Simulation summary

AlB2-type ZrB2 (space group P6/mmm)
functional: isotropic Eliashberg theory in PBEsol
isotropic Eliashberg T_c: 0.0 K

HfB (space group Cmcm)
functional: isotropic Eliashberg theory in PBEsol
isotropic Eliashberg T_c: 0.2 K
observed: HfB (cubic, Fm-3m): superconducting temperature 3.1 K